First-principles data

Within hybrid DFT (HSE06), Rb2NaTiCl6 (space group Immm, #71) is found to have a calculated band gap of 2.56 eV.

Within r²SCAN+rVV10 shifted to the HSE06 gap, BaMg2Se3 (space group Immm) is found to have a refractive index at 589 nm (along a) of 2.37, a refractive index at 589 nm (along b) of 2.44 and a refractive index at 589 nm (along c) of 2.41.